Simulation summary

compound  space group  case  functional  remark  result  experiment
Rb3Pb2US6  C2/m  -  r2SCAN+rVV10  -  electron band mass 4.20 m_0  -
(100) ZrSnGe2O7 surface  C2  O termination above half a plane of O, Ge, half a plane of O and ZrSnO, from the bulk band edges  HSE06  -  surface EA 2.09 eV  -
Co3(PO4)2·H2O  P2_1/c  -  r2SCAN+U  -  3d orbital population per Co atom (occupied states) 7.2; band center ε_3d − E_VBM of occupied Co states -2.63 eV; 1s orbital population per H atom (occupied states) 0.4; band center ε_1s − E_VBM of occupied H states -7.62 eV; 3p orbital population per P atom (occupied states) 1.0; band center ε_3p − E_VBM of occupied P states -6.03 eV  -
Sb4SiTe7  P-3m1  -  r2SCAN+rVV10  -  Pugh's ductility index (B/G) 1.45; longitudinal sound velocity v_L 3.22 km/s; sound velocity v_T (shear mode) 1.93 km/s; average sound velocity 2.14 km/s; Debye temperature 202 K; minimum lattice contribution to the thermal conductivity 0.40 W/m-K  -
VTe4Br  C2/c  -  r2SCAN+rVV10  -  nearest-neighbour bond length d(V–Te) 2.75 Å; shortest Te–Te distance 2.76 Å; nearest-neighbour bond length d(Te–Br) 3.03 Å  -
alpha-HfNBr  -  at 600 K  r2SCAN+rVV10  -  median speed of heat-carrying phonons along the lowest-κ direction 1.3 km/s; median lifetime of phonons carrying heat along the worst-conducting direction 26 ps  -
Mg2Ga5Al2  P-1  -  r2SCAN  -  C45 -0.6 GPa; C46 -0.7 GPa; C56 -6.9 GPa  -
Ag2F5  C2/m  -  r2SCAN  -  mean on-site interatomic force constant (IFC) for Ag 325 N/m; mean on-site interatomic force constant (IFC) for F 109 N/m  -
Rh2TaGe  Cmcm  -  r2SCAN  -  4p orbital population per Ge atom (occupied states) 2.9; germanium 4p band centre (filled states only, Fermi level at zero) -4.60 eV  -
MoCo8  I4/mmm  -  PBEsol  -  electronic DOS in a window of about ±0.2 eV centered on the Fermi energy 1.245 states/eV per atom; spin polarization near the Fermi level -52.84 %; G_VRH 122.4 GPa; VRH-averaged elastic modulus E 315.6 GPa; elastic stiffness constant C11 443.6 GPa; elastic stiffness constant C12 96.36 GPa  -
Y3Sc4N7  Immm  C substituting for N (C_{N}) (site 3 of 4), 1 in 14  PBEsol+SOC  doubtful: the moment doesn't fit the electron count, so bands are partly filled on this k-mesh  total magnetic moment per cell 0.748 μ_B; largest local spin magnetic moment μ_spin 0.197 μ_B; maximum absolute site-resolved orbital moment m_orb 0.001 μ_B  -
Ta2NbC3  Immm  -  r2SCAN  -  electronic density of states N(E_F) with SO coupling 0.31 per eV per atom; E_coh (SOC) 8.04 eV per atom  -
Cu2CdGeTeS3  Cm  -  r2SCAN  -  phonon free energy F_ph(50 K) 32 meV atom⁻¹; phonon free energy F_ph(100 K) 27 meV atom⁻¹; phonon free energy F_ph(200 K) 6 meV atom⁻¹; phonon free energy F_ph(298 K) -25 meV atom⁻¹; phonon free energy F_ph(600 K) -164 meV atom⁻¹; phonon free energy F_ph(1000 K) -407 meV atom⁻¹  -
CuHg2AlSe4  I-4  -  r2SCAN+rVV10  -  electron effective mass for density of states calculations 0.036 m_0; effective density of states for electrons at T = 300 K 1.7e+17 cm⁻³; ΔE to next CB 1.81 eV; m_h 0.87 m_0; valence-band density-of-states effective mass 1.8 m_0; N_v at 300 K 6.3e+19 cm⁻³  -
Co2V2O5(SeO3)2  P2_1/m  -  HSE06  -  calculated direct band gap 2.83 eV  -
(10-10) La3CuSiS7 surface  P6_3  S termination above S and La, from the bulk band edges  r2SCAN  -  surface EA 3.57 eV  -
calcite-type MgCO3  -  -  r2SCAN  -  compression modulus 117 GPa  bulk modulus 113.8 GPa (calcite type, 298 K, adiabatic, Hill average of single-crystal stiffnesses, ultrasonic pulse)
Mg3FeAl9Si5  P-62m  -  r2SCAN  -  ħω_p,a 3.1 eV; Drude plasma energy ħω_p in the c direction 2.9 eV  -
ScCoCuSn  F-43m  neutral Cu-site vacancy (V_{Cu}), 32-atom cell  r2SCAN  -  average outward displacement of the defect's nearest neighbors -0.099 Å; largest displacement of a host atom 0.163 Å  -
Tl2MnGeBr6  R-3  -  HSE06  -  calculated energy band gap 3.06 eV  -
CuAuTe2  C2/m  -  r2SCAN+rVV10  -  unscreened Drude plasma frequency ħω_p 4.24 eV; minimum unscreened plasma energy over polarizations 2.32 eV; first (lowest) plasmon energy 15.49 eV; negative of the ratio of the real to the imaginary part of the permittivity at 633 nm 0.03; fraction of incident sunlight absorbed by an opaque specimen 46 %; visible light transmission (VLT) through a 10 nm film 31 %  -
Nb2PS10  P21212  Se on S's site, site 4c at 0.17 0.11 0.6  r2SCAN+rVV10 with HSE06 band edges  -  E(0/−) - E_VBM 2.22 eV; E_CBM - E(0/−) 0.13 eV  -
SrCaH4  Pnma  -  r2SCAN  -  hull distance 16 meV atom⁻¹; cohesion energy 2.85 eV per atom; density ρ 2.74 g/cm3  -
ThB2O5  C2/c  conduction-band electrons  r2SCAN + SOC  The electrons are so heavy that they may hop rather than move in bands, which the calculation assumes  absolute Seebeck coefficient S(T = 900 K) at doping level N = 1e+18 cm⁻³ -860 μV/K; absolute Seebeck coefficient S(T = 900 K) at doping level N = 1e+19 cm⁻³ -662 μV/K; absolute Seebeck coefficient S(T = 900 K) at doping level N = 1e+20 cm⁻³ -463 μV/K; absolute Seebeck coefficient S(T = 900 K) at doping level N = 1e+21 cm⁻³ -263 μV/K  -